Computed values

When Ge3N4 (I-43d) (T = 300 K) is calculated with DFT-r2SCAN, the lattice thermal conductivity without isotope scattering is 97 W m-1 K-1, the CV is 2.42 MJ/(m³ K), the heat-capacity-weighted anharmonic linewidth-to-frequency ratio in percent is 0.18 and the 3rd-order/2nd-order force ratio in percent for thermal displacements with classical statistics is 12.